According to DFT (r2SCAN), PtSe in No. 84 has a frequency of the strongest IR mode of 258 cm-1, a maximum IR mode intensity of 20.3 km/mol, a total intensity of the IR-active modes of 88.6 km/mol and a highest longitudinal-optic (LO) polar mode frequency of 261 cm-1.

At the DFT (r2SCAN) level, Ca2Ti3O8 in No. 12 shows a frequency of the strongest IR mode of 194 cm-1, a maximum IR mode intensity of 2948 km/mol, a total intensity of the IR-active modes of 16832 km/mol and a highest longitudinal-optic (LO) polar mode frequency of 756 cm-1.

At the DFT (r2SCAN) level, Mg3ZnO4 in No. 221 shows a frequency of the strongest IR mode of 358 cm-1, a maximum IR mode intensity of 3544 km/mol, a total intensity of the IR-active modes of 4911 km/mol and a highest longitudinal-optic (LO) polar mode frequency of 675 cm-1.

At the DFT (r2SCAN) level, Mg2Pt3O8 in R-3m shows a frequency of the strongest IR mode of 579 cm-1, a maximum IR mode intensity of 2660 km/mol, a total intensity of the IR-active modes of 6937 km/mol and a highest longitudinal-optic (LO) polar mode frequency of 675 cm-1.

At the r2SCAN+U and HSE06 level, Na14Mn2O9 in No. 147 shows a frequency of the strongest IR mode of 316 cm-1, a maximum IR mode intensity of 1628 km/mol, a total intensity of the IR-active modes of 7524 km/mol and a highest longitudinal-optic (LO) polar mode frequency of 506 cm-1.

According to DFT (r2SCAN), Ag2HfS3 in Cmce has a frequency of the strongest IR mode of 190 cm-1, a maximum IR mode intensity of 825 km/mol, a total intensity of the IR-active modes of 3021 km/mol and a highest longitudinal-optic (LO) polar mode frequency of 340 cm-1.